Computed values

When rutile-type zinc fluoride is calculated with revPBE+D3, the highest phonon at Γ with LO-TO splitting is 492 cm⁻¹.
When NdGaO3 (Pnma) is calculated with r2SCAN, the highest phonon at Γ with LO-TO splitting is 700 cm⁻¹.
As measured, BaSe (Fm-3m) has a zone-centre LO phonon of 156 cm⁻¹. We ran LDA on rock-salt barium selenide and found that its highest phonon at Γ with LO-TO splitting is 172 cm⁻¹ and its LO phonon at Γ is 172 cm⁻¹.
Measurements on LiF (Fm-3m) find a zone-centre LO phonon of 662 cm⁻¹ (cubic). We ran r²SCAN+D3 on rock-salt lithium fluoride and found that its highest phonon at Γ with LO-TO splitting is 673 cm⁻¹ and its LO phonon at Γ is 673 cm⁻¹.
When HgCl (I4/mmm) is calculated with revPBE+D3, the highest phonon at Γ with LO-TO splitting is 267 cm⁻¹.